diamond cubic Si [Fd-3m], Ga on Si's site next to interstitial F; HSE06 hybrid DFT; binding energy (positive if they attract) (Ga_Si(-1) + F_i(+1) → Ga_Si–F_i(0)) 0.85 eV